DFT results

hafnium zirconate (HfZrO4) (space group No. 7), complex of La at the Hf position and La at the Zr position, atomically ordered alloy / HSE06 (remark: the host may rearrange around La_Hf–La_Zr(+2); the host may rearrange around La_Hf–La_Zr(+1)) / transition level above valence band (+2/+1): 0.52 eV / transition level below conduction band (+2/+1): 5.06 eV
In4AsP3 (space group No. 38), As vacancy defect / r²SCAN+rVV10 with HSE06 band edges (remark: further charges may be stable) / transition level above valence band (+1/-1): 0.77 eV / transition level below conduction band (+1/-1): 0.33 eV
NaSmSe2 (space group No. 166), Se vacancy defect / HSE06 (remark: further charges may be stable; 4f levels left out) / transition level above valence band (+2/+1): 1.75 eV / transition level below conduction band (+2/+1): 0.79 eV / transition level above valence band (+1/0): 2.44 eV / transition level below conduction band (+1/0): 0.10 eV
TbTaO4 (space group C2/c), O vacancy, site 8f at 0.24 0.47 0.21 / r²SCAN with HSE06 band edges (remark: 4f levels left out) / transition level above valence band (+2/+1): 3.42 eV / transition level below conduction band (+2/+1): 2.29 eV / transition level above valence band (+1/0): 3.83 eV / transition level below conduction band (+1/0): 1.87 eV / transition level above valence band (0/-1): 5.11 eV / transition level below conduction band (0/-1): 0.60 eV
amorphous Al3O3N, Cl on N's site, mean over sites / HSE06 (remark: this method failed its lab check in oxides; a learned potential made the glass; the carrier often lies away from the defect) / transition level above valence band (+2/+1): 3.64 eV / transition level below conduction band (+2/+1): 0.93 eV / transition level above valence band (+1/0): 3.29 eV / transition level below conduction band (+1/0): 1.28 eV
Cu2SiSe3 (space group No. 9), Al at the Si position / r²SCAN with HSE06 band edges / transition level above valence band (0/-1): 0.05 eV / transition level below conduction band (0/-1): 1.35 eV
monoclinic hafnium(IV) oxide, complex of Ca at the Hf position and Sc at the Hf position / PBE0 (remark: the host may rearrange around Ca_Hf–Sc_Hf(-1)) / transition level above valence band (-1/-3): 2.01 eV
Zn4BeS5 (space group No. 119), S vacancy defect, 2c site (0, 0.5, 0.25) / HSE06 / transition level above valence band (+2/0): 1.47 eV / transition level below conduction band (+2/0): 2.28 eV / transition level above valence band (0/-1): 3.00 eV / transition level below conduction band (0/-1): 0.75 eV / transition level above valence band (-1/-2): 3.15 eV / transition level below conduction band (-1/-2): 0.60 eV
CaGeSiO5 (space group No. 15), Al at the Ge position / r²SCAN with HSE06 band edges (remark: further charges may be stable) / transition level above valence band (0/-1): 1.85 eV / transition level below conduction band (0/-1): 3.87 eV
RbSn2(PO4)3 (space group R-3), Cl on O's site, site 18f at 0.09 0.86 0.7 / HSE06 / transition level above valence band (+1/-1): 4.55 eV / transition level below conduction band (+1/-1): 1.15 eV
stillwellite-type barium borophosphate, F at the O position, 6c site (0.14, 0.57, 0.7) / HSE06 (remark: further charges may be stable) / transition level above valence band (+1/-1): 4.38 eV / transition level below conduction band (+1/-1): 3.15 eV
Cs2LiScCl6 (space group R-3m), Ba on Cs's site, site 6c at 0 0 0.13 / r²SCAN+rVV10 with HSE06 band edges (remark: further charges may be stable) / transition level above valence band (+1/0): 4.24 eV / transition level below conduction band (+1/0): 1.17 eV
alpha-quartz germanium(IV) oxide (space group No. 152), complex of Al at the Ge position and N at the O position / HSE06 (remark: Al_Ge–N_O(+2) has rearranged away from the named sites; the host may rearrange around Al_Ge–N_O(+2)) / transition level above valence band (+2/+1): 1.32 eV / transition level below conduction band (+2/+1): 4.15 eV
PdSeO4 (space group C2/c), Cl on O's site, site 8f at 0.02 0.23 0.08 / HSE06 / transition level above valence band (+1/0): 0.26 eV / transition level below conduction band (+1/0): 3.04 eV / transition level above valence band (0/-1): 1.51 eV / transition level below conduction band (0/-1): 1.79 eV
double perovskite Ba2InSbO6, interstitial H / HSE06 / transition level above valence band (+1/0): 2.62 eV / transition level below conduction band (+1/0): 0.00 eV
ZnO2 (space group Pa-3), interstitial H / r²SCAN with HSE06 band edges / transition level above valence band (0/-1): 1.13 eV / transition level below conduction band (0/-1): 3.34 eV